Simulation summary

formula, space group, functional, remark, result
HfS2, No. 12, rVV10, -, unit cell volume 275.8 Å³; number of atoms in the cell 12
MnDySi, No. 62, r2SCAN, -, unit cell volume (12 atoms) 227.6 Å³; volume per atom 18.97 Å³
MnAl2, P4/mmm, HSE06, doubtful, unit cell volume 53.50 Å³; number of atoms in the cell 3; volume per atom 17.83 Å³
Ni3Y4Li, No. 139, r2SCAN, -, unit cell volume (16 atoms) 321.8 Å³; volume per atom 20.11 Å³